tetragonal Ag2 Ba1 Zn4 (I4/mmm, no. 139) was studied in r2SCAN, where its rigidity modulus equals 28.5 GPa, its Young's modulus (Y) equals 74.3 GPa, its Poisson coefficient equals 0.30, its crystallographic density Dx equals 7.54 g cm⁻³, its bulk modulus (K) equals 62.7 GPa and its elastic anisotropy index Aᵁ equals 0.80. Within r2SCAN, monoclinic La1 Mg11 Pt1 (C2/m, no. 12) is found to have a rigidity modulus of 27.8 GPa, a Young's modulus (Y) of 69.7 GPa, a Poisson coefficient of 0.26, a crystallographic density Dx of 3.41 g cm⁻³, a bulk modulus (K) of 47.6 GPa and an elastic anisotropy index Aᵁ of 0.58. Within r2SCAN, tetragonal O4 Pb1 Pd2 (I4₁/a, no. 88) is found to have a rigidity modulus of 52.5 GPa, a Young's modulus (Y) of 138 GPa, a Poisson coefficient of 0.32, a crystallographic density Dx of 9.40 g cm⁻³, a bulk modulus (K) of 127 GPa and an elastic anisotropy index Aᵁ of 0.85. Bi4Sc2In6Ga4O21 (Cm) was studied in r2SCAN, where its rigidity modulus equals 45 GPa and its Young's modulus (Y) equals 122 GPa. Within r2SCAN, orthorhombic In1 La1 Ni1 Rh1 (Pmma, no. 51) is found to have a rigidity modulus of 25.7 GPa, a Young's modulus (Y) of 69.9 GPa, a Poisson coefficient of 0.36, a crystallographic density Dx of 8.48 g cm⁻³, a bulk modulus (K) of 82.2 GPa and an elastic anisotropy index Aᵁ of 13. BaCuScSe3 (P21/m) was studied in r2SCAN+rVV10, where its rigidity modulus equals 31.0 GPa, its Young's modulus (Y) equals 78.0 GPa, its Poisson coefficient equals 0.26, its crystallographic density Dx equals 5.41 g cm⁻³, its bulk modulus (K) equals 52.8 GPa and its elastic anisotropy index Aᵁ equals 0.58. Within r2SCAN, orthorhombic Hf1 P1 Sc2 (Cmcm, no. 63) is found to have a rigidity modulus of 64.3 GPa, a Young's modulus (Y) of 158 GPa, a Poisson coefficient of 0.23, a crystallographic density Dx of 6.31 g cm⁻³, a bulk modulus (K) of 96.4 GPa and an elastic anisotropy index Aᵁ of 0.33. rhombohedral K2 O8 S2 Sr1 (R3̄m, no. 166) was studied in r2SCAN, where its rigidity modulus equals 23 GPa and its Young's modulus (Y) equals 61 GPa. hexagonal C1 Mn3 (P6₃22, no. 182) was studied in r2SCAN, where its rigidity modulus equals 75 GPa and its Young's modulus (Y) equals 174 GPa. monoclinic C₆H₁₀N₂Na₂O₁₀S₂Zn (P2₁/c, no. 14) was studied in r2SCAN+rVV10, where its rigidity modulus equals 14.5 GPa, its Young's modulus (Y) equals 37.3 GPa, its Poisson coefficient equals 0.29, its crystallographic density Dx equals 2.22 g cm⁻³, its bulk modulus (K) equals 27.8 GPa and its elastic anisotropy index Aᵁ equals 0.79. orthorhombic Cd1 Ga4 Sb4 Se1 (Imm2, no. 44) was studied in r2SCAN+rVV10, where its rigidity modulus equals 30 GPa and its Young's modulus (Y) equals 75 GPa. Within r2SCAN, tetragonal N2 Ta1 Ti1 (P4/mmm, no. 123) is found to have a rigidity modulus of 176 GPa, a Young's modulus (Y) of 448 GPa, a Poisson coefficient of 0.27, a crystallographic density Dx of 10.6 g cm⁻³, a bulk modulus (K) of 328 GPa and an elastic anisotropy index Aᵁ of 0.83.